DFT results

a-Si0.92B0.08OxNy (N/(N+O) = 0.91) by r²SCAN with HSE06's shift (remark: a learned potential made the glass) → calculated band gap energy by the Tauc method 4.229 eV, index of refraction at 633 nm 1.988